Calculated properties

tetragonal Cd2MgTe4Zn (#82) | DFT-HSE06 | theoretical bandgap: 2.05 eV
tetragonal CdHgMgPbSe4 (#82), pressure: 3 GPa | PBE0 | theoretical bandgap: 2.31 eV
AgPtSbS3 (P212121) | DD-r2SCANH with spin-orbit coupling | theoretical bandgap: 1.33 eV
Pu2O2Te (I4/mmm) | DFT-HSE06 | theoretical bandgap: 1.65 eV
orthorhombic BaGeO3 | DD-r2SCANH with spin-orbit coupling | theoretical bandgap: 7.23 eV
monoclinic GaTe5Y5 (#12) | DFT-HSE06 | theoretical bandgap: 0.00 eV
Ca5Ga2N4 (Cmce) | DFT-HSE06 | theoretical bandgap: 0.00 eV
K3Tl2AgCl6 (C2/m) | DFT-HSE06 | theoretical bandgap: 4.67 eV